First-principles data

At the r2SCAN+rVV10 level, Cu4O4Sn (space group P4/mmm) shows a density of 6.69 g/cm³, an energy above competing phases of 294 meV/atom, a cohesive energy of 4.20 eV/atom and a states at Fermi level of 0.25 per eV per atom.

At the DFT (r2SCAN) level, Ca5O6Yb (space group C2/m) shows an interband ε2 (3 eV) of 0.56 and an interband ε2 (5 eV) of 1.2.

At the r2SCAN+rVV10 level, I41/amd Sn(110) on P63/mmc Hf(0001), fit 2 shows a work of separation of 2.86 J/m², a shortest distance across of 2.94 Å and a contact potential of -0.100 eV.

At the DFT (r2SCAN) level, EuH6NaOs (space group F-43m) shows a density of 6.53 g/cm³, an energy above competing phases of 44 meV/atom, a cohesive energy of 3.26 eV/atom and a states at Fermi level of 0.53 per eV per atom.

At the r2SCAN+rVV10 with HSE06 band edges level, Cl_O in Bi6O12Te (space group R-3) (Wyckoff position 18f (0.04, 0.2, 0.39), at the chemical potential limit most favorable to the defect) shows a formation energy with Fermi level in mid gap of 2.29 eV.

According to DFT (r2SCAN), MgGa8Al2 (space group P-1) has an absorption of a small sphere in water (400 to 700 nm) of 2.7 μm²/μm³ and an absorption of a small sphere in water (700 to 1350 nm) of 0.71 μm²/μm³.

According to r2SCAN+rVV10, BaAsN (space group C2/m) has a nearest neighbours (N–N) of 1.12 Å, a nearest neighbours (As–As) of 2.44 Å and a nearest neighbours (Ba–N) of 2.87 Å.

At the DFT (r2SCAN) level, Ni5Pt4Au (space group P4/mmm) shows a mean interband ε2 from 800 to 2500 nm of 46.

At the DFT (r2SCAN) level, Mo2Pt6Rh (space group C2/m) shows an elastic constant (C46) of 6.4 GPa.

At the r2SCAN+U level, CaMn4O8 (space group R-3m) shows a magnetic moment of 0.3 μB per atom.

According to r2SCAN+SOC, WSeS (space group P-6m2) (remark: The undoped crystal's own electrons and holes change the coefficient by 10 μV/K or more up to 10¹⁸ per cm³ at 600 K and up to 10¹⁹ at 900 K, and the second set's often at heavier doping and lower temperature too. Those values hang on the gap, and on giving electrons and holes the same relaxation time. r2SCAN usually makes a gap too narrow. HSE06 gives these bands a gap of 0.98 eV) has a undoped Seebeck coefficient (a, 600 K) of -171 μV/K, a undoped Seebeck coefficient (a, 900 K) of -141 μV/K, a undoped Seebeck coefficient (c, 600 K) of 756 μV/K and a undoped Seebeck coefficient (c, 900 K) of 357 μV/K.

At the DFT (r2SCAN) level, BC4NaO8 (space group Cmcm) (temp. 300 K) shows a frequency below which heat is carried in 100 nm grains (50%) of 56 cm-1 and a frequency below which heat is carried in 100 nm grains (90%) of 124 cm-1.

At the hybrid DFT (HSE06) level, a slab model of the (10-10) surface of GeMn2 (film thickness ~14 Å) shows a calculated band gap of 0.0 eV.

According to DFT-PBEsol, BaSrAu2Si4P6 (space group Pm) has a bulk modulus of 43 GPa.

According to SevenNet-l3i5 (machine-learned potential), Fe2Si (space group P-3m1) (+0.8% axial strain in the [0001] direction) has an energy relative to the unstrained cell of 0.682 meV/atom and a uniaxial stress, positive in tension of 2.477 GPa.

According to DFT (r2SCAN), Cu6Ge2Pd (space group Immm) has a states at the Fermi level of 0.23 per eV per atom.

At the DFT (r2SCAN) level, NaBa3TaO6 (space group R-3c) shows an elastic constant (C11) of 161 GPa, an elastic constant (C12) of 78.6 GPa, an elastic constant (C13) of 50.8 GPa, an elastic constant (C33) of 159 GPa, an elastic constant (C44) of 39.8 GPa and an elastic constant (C14) of -3.5 GPa.

According to r2SCAN+rVV10 shifted to the HSE06 gap, K3Te6TlU2 (space group C2/m) has a calculated onset above band gap of 0.15 eV, an onset of direct absorption at 10 per μm of 2.27 eV, a direct absorption at 589 nm of 7.4 per μm and an efficiency of an ideal solar cell 0.5 μm thick by direct absorption of 29.2 %.

At the DFT (r2SCAN) level, MoN4Nb2Ti (space group Pmm2) shows a volume of 10 Å³ per atom.

According to r2SCAN+SOC, electrons in AgCu2VSe4 (space group P-42m) (remark: The undoped crystal's own electrons and holes change the coefficient by 10 μV/K or more up to 10¹⁸ per cm³ at 600 K and up to 10¹⁹ at 900 K, and the second set's often at heavier doping and lower temperature too. Those values, of which some even have their sign reversed, hang on the gap, and on giving electrons and holes the same relaxation time. r2SCAN usually makes a gap too narrow. HSE06 gives these bands a gap of 1.59 eV) has a Seebeck coefficient at 300 K (doping 1e+18 per cm³) of -669 μV/K, a Seebeck coefficient at 300 K (doping 1e+19 per cm³) of -472 μV/K, a Seebeck coefficient at 300 K (doping 1e+20 per cm³) of -281 μV/K and a Seebeck coefficient at 300 K (doping 1e+21 per cm³) of -122 μV/K.

Experiment gives CaF2 (Fm-3m) a surface ionisation energy of 11.96 eV (printed as work function, Fermi energy plus half the gap). At the hybrid DFT (HSE06) level, a (331) slab of fluorite CaF2 (F termination above Ca, from the bulk band edges) shows a surface ionization energy of 9.0 eV.

According to DFT (r2SCAN), NbPTi (space group Pnma) has a permittivity at 633 nm (ε1) of 2.6 and a permittivity at 633 nm (ε2) of 27.

According to DFT (r2SCAN), Bi2Hf4V (space group I4/mcm) has an interband ε2 (3 eV) of 17 and an interband ε2 (5 eV) of 12.

At the r2SCAN+rVV10 level, CsInNpSe3 (space group P21/m) shows a site moments (Np) of 3.50 μB.